Compound & Space group & System & Method & E_strain [meV/atom] & Direction-averaged in-plane stress σip (positive for tension) [GPa] \\
\hline
CrAu3 & Pm-3m & +2% biaxial strain in the (001) plane & PET-OMat-S (machine-learned potential) & 2.510 & 1.142 \\